Calculated properties

Mn1 O4 V1 (Cmmm) by RPBE -> total magnetic moment 3.96 μB/formula unit
V3MoO6 (R3) by r²SCAN+U -> total magnetic moment 0.00 μB/formula unit
Re1 Se4 Sn1 (P2/m) by DFT-PBE (remark: another spin order may be lower) -> total magnetic moment 0.95 μB/formula unit
Mn8Ru3Pd (P4/mmm) by DFT-PBEsol (remark: doubtful; another spin order may be lower) -> total magnetic moment 11.57 μB/formula unit
Rb2NaTlI6 (Fm-3m) by r²SCAN+rVV10 -> total magnetic moment 0.00 μB/formula unit
Ag1 Au1 Hf1 Mg1 O4 (Pmma) by DFT-r2SCAN -> total magnetic moment 0.00 μB/formula unit
Hf1 O8 Ta1 Ti2 (Pmmm) by vdW-DF-cx -> total magnetic moment 0.41 μB/formula unit
maximum microcline (KAlSi₃O₈) by DFT-r2SCAN -> total magnetic moment 0.00 μB/formula unit
Co2PtAl3 (P3m1) by TPSS (remark: another spin order may be lower) -> total magnetic moment 3.44 μB/formula unit
Ag6 F12 Pt1 (R-3) by DFT-r2SCAN -> total magnetic moment 2.00 μB/formula unit
Fe13 Zn3 (Amm2) by DFT-r2SCAN -> total magnetic moment 34.12 μB/formula unit
Hg3 Mn2 Se2 Te3 (C2/m) by DFT-PBEsol (remark: another spin order may be lower) -> total magnetic moment 5.51 μB/formula unit